Computed values

r2SCAN gives Hf1 Y3 Zn4 (P4/mmm, tetragonal) a V/N of 21.2 A^3/atom. r2SCAN gives Ag1 Y1 (Pnma, orthorhombic) a CIE 1976 lightness of 76, an a* value of 2, a b* coordinate in CIELAB colour space of 5 and a chroma C* of 5. r2SCAN+rVV10 gives C1 La6 Sb2 (Fm-3m, cubic) (remark: metallic, and in good metals electrons carry most of the heat) a Debye characteristic temperature of 164 K and a minimum lattice contribution to the thermal conductivity of 0.36 W/(m K). HSE12s predicts that a (010)-oriented surface of Ag1 Al2 Si1 Sr1 (Imm2, orthorhombic) (4.4-Å-thick slab) (remark: doubtful: it includes the strain energy of another functional's geometry) has an E_surf of 0.88 J/m2. r2SCAN predicts that F1 O7 Sb3 (Cmmm, orthorhombic) has a bulk modulus B of 208 GPa. r2SCAN+U gives the (100) surface of Rb2CrF5 (Pnma) (ending in Rb (out of RbCr) over 2 F, F, Cr (out of RbCr), Rb2F4 and RbCr) an E_surf of 0.33 J/m2. LDA gives Pb1 S2 Sn1 (P4/mmm, tetragonal) a V/N of 24.2 A^3/atom. HSE06 predicts that Cr2 Li1 O12 P3 (Cc, monoclinic) has a theoretical electronic band gap of 1.88 eV. r2SCAN+U+rVV10 gives Cd1 Cl6 Mn1 (R-3m, rhombohedral) an electron DOS effective mass of 7.9 m_e, an effective density of states at the conduction band edge at 300 K of 5.6e+20 cm⁻³, a separation between the lowest conduction band and the next one of the same spin of 0.01 eV, a hole effective mass mh* of 3.6 m_e, a m*_DOS,h of 7.3 m_e and a valence band effective density of states Nv at 300 K of 4.9e+20 cm⁻³. r2SCAN gives In2 N4 Sn1 Zn1 (I-42m, tetragonal) a volumetric mass density of 6.71 g/cc, an energy above the convex hull of competing phases of 20 meV per atom and a cohesive energy per atom of 3.66 eV atom⁻¹. r2SCAN predicts that Cu1 Gd1 Ru1 (Imma, orthorhombic) has a mean Bader effective charge QB of Gd of 1.35 e, a mean Bader effective charge QB of Ru of -0.91 e and a mean Bader effective charge QB of Cu of -0.44 e. r2SCAN gives O6 Pb3 Te1 (R-3, rhombohedral) a Pb 6s electron count per atom (filled states) of 1.8, a centroid of the occupied Pb 6s PDOS (E_VBM = 0) of -5.62 eV, a Pb 6p electron count per atom (filled states) of 0.9, a centroid of the occupied Pb 6p PDOS (E_VBM = 0) of -3.18 eV, a Te 5s electron count per atom (filled states) of 0.7 and a centroid of the occupied Te 5s PDOS (E_VBM = 0) of -9.76 eV. r2SCAN+rVV10 gives TiSbS4 (P2/m) an exfoliation energy of 17.7 meV/Å², an energy per atom required to isolate a layer from the bulk of 66 meV per atom, a Fermi-level DOS of the isolated layer of 0.40 per eV per atom, a single-layer work function Φ of 5.93 eV and a monolayer thickness between outermost atomic centers of 2.90 Å. r2SCAN+U shifted to the HSE06 gap gives Co1 O6 Pb2 Te1 (P-1, triclinic) a refractive index in the long-wavelength limit of 2.28, an ε∞ of 5.20, a n at 589 nm of 2.36, a Δn(λ → ∞) of 0.011, a Δn at 589 nm of 0.014 and a reciprocal dispersive power of 23. r2SCAN predicts that Mg3RhIr2Sn3 (P-62m) has a Vzz at the Sn nucleus of 14.2 ×10²¹ V/m² and a Sn quadrupolar asymmetry parameter ηQ of 0.32. r2SCAN predicts that Ag1 Cs1 F6 Ti1 (P312, trigonal) has a me* in the ab plane of 18 m_e. r2SCAN+rVV10 predicts that Na2(NH3)3BC3N3 (Cmc2_1, orthorhombic) (remark: has imaginary modes; without LO-TO splitting) has a highest Γ-point phonon frequency of 3554 cm-1. HSE06 gives Hf5 Ru3 (P4/mmm, tetragonal) a c33 of 282.9 GPa, a c44 of 85.70 GPa, a Poisson's ratio (Voigt–Reuss–Hill average) of 0.266, a longitudinal acoustic velocity (polycrystalline average) of 4.675 km/s, a transverse acoustic velocity vT in polycrystalline form of 2.640 km/s and a Debye temperature from elastic wave velocities of 333.1 K. r2SCAN predicts that Mg1 Sr1 Te2 (I4/mcm, tetragonal) has an optical dielectric constant calculated with r2SCAN of 6.87. r2SCAN predicts that Ca2 Ir3 Sn1 (R-3m, rhombohedral) has an interband ε2 at 3 eV of 7.3 and an interband ε2 at 5 eV of 7.2. r2SCAN+SOC predicts that holes in CdS (P63mc) has an absolute Seebeck coefficient S(T = 300 K) at doping level N = 1e+18 cm⁻³ of 584 μV K⁻¹, an absolute Seebeck coefficient S(T = 300 K) at doping level N = 1e+19 cm⁻³ of 388 μV K⁻¹, an absolute Seebeck coefficient S(T = 300 K) at doping level N = 1e+20 cm⁻³ of 203 μV K⁻¹ and an absolute Seebeck coefficient S(T = 300 K) at doping level N = 1e+21 cm⁻³ of 62 μV K⁻¹. r2SCAN gives δ-BIBO (at T = 600 K) an a-axis κph within one 100 nm crystallite of 2.4 W/(m K), a κL along b in a single 100 nm grain of 2.8 W/(m K) and a grain-interior phonon thermal conductivity parallel to c at 100 nm grain size of 3.9 W/(m K). r2SCAN predicts that Mg1 Rh1 Sc1 (I4mm, tetragonal) has a R at λ = 450 nm of 41 %, a R at λ = 550 nm of 45 %, a R at λ = 633 nm of 48 % and a R at λ = 650 nm of 48 %. HSE06 predicts that Ni on the Pt site (site 4 of 4) in La7 Pt4 Ru1 (Cm, monoclinic) (site fraction 1/12) has a density of states within about 0.4 eV of the Fermi energy of 0.605 states/eV per atom.